First-principles data

We ran HSE06 on a missing oxygen atom (v_O) in Ta6O13(TeO3)2 (P6_3/m, #176) (12i site at (0.06, 0.63, 0.56)) and found that its (2+/0) level relative to the valence band maximum is 2.56 eV and its (2+/0) level's depth below the conduction band minimum is 1.77 eV.

We ran r2SCAN+rVV10 with HSE06 band edges on a tellurium-on-selenium antisite defect (Te_Se) in Al2TeSe2 (I4_1md, #109) (remark: further charges may be stable) and found that its (0/2-) level relative to the valence band maximum is 3.10 eV and its (0/2-) level's depth below the conduction band minimum is 0.19 eV.